Simulation summary

Br6 Cs1 Ga2 Li1 (R3, No. 146); r2SCAN+rVV10; magnetic moment 0.00 μB/formula unit
Ca1 Zn3 (P63/mmc, No. 194); GGA-PBE; magnetic moment 0.00 μB per formula unit